DFT results

Q: What does r2SCAN+U give for Mg2MnCrO6 [R3, No. 146]?
A: The maximum on-site magnetic moment is 2.68 μ_B, the magnetization is 0.61 T and the energy of the lowest non-ferromagnetic order relative to the ferromagnetic state is 9 meV per magnetic atom.

Q: What does r2SCAN+D4 give for iodine pentoxide [C2, No. 5]?
A: The ρ_calc is 5.40 g cm⁻³.
In the lab, I2O5 (P21/c) shows a density of 5.08 g/cm³.